Task: estimate the HSE06 with spin–orbit coupling result for Hf3PN6 [Cmc21].
Answer: intrinsic conductivity per unit relaxation time (σ/τ) at T = 300 K 250 ×10¹⁸ per Ω m s, intrinsic conductivity per unit relaxation time (σ/τ) at T = 600 K 250 ×10¹⁸ per Ω m s and intrinsic conductivity per unit relaxation time (σ/τ) at T = 900 K 250 ×10¹⁸ per Ω m s